rutile TiO2 [P42/mnm], +1.5% shear strain between [100] and [001]; mBJ (remark: doubtful); electron effective mass 0.85 m₀; vs observed: unstrained TiO2 (anatase, I41/amd): electron mass 1 m_e (smallest effective mass, slightly oxygen-deficient)